Computed values

crystal  space group  case  method  lattice parameter along the a axis [Å]  b-axis lattice constant [Å]  c [Å]  calculated density [g/cm³]  average nearest-neighbor distance ⟨dNN⟩ [Å]  smallest first-neighbour distance of copper [Å]
Cu2Se3  Cmcm, No. 63  +0.8% (010) biaxial strain  r2SCAN+rVV10  6.344  12.68  5.324  5.644  2.395  2.434